First-principles data

According to DFT (r2SCAN), D03 TaW3 has a mean ε2 of the transitions between bands from 800 to 2500 nm of 32.6, a mean absorption of a small sphere in water from 700 to 1350 nm of 4.4 μm² per μm³ and a mean absorption of a small sphere in water from 400 to 700 nm of 12.0 μm² per μm³.